DFT results

Q: What does r2SCAN's bands fitted to HSE06's (with spin-orbit coupling) give for Rb2Te2 (P-62m)?
A: The band-gap energy of the bands employed, from HSE06 with spin-orbit coupling (SOC) is 0.93 eV.